DFT results

Within r²SCAN, wurtzite BeTe in P63mc is found to have a shortest Be–Te bond length of 2.45 angstrom.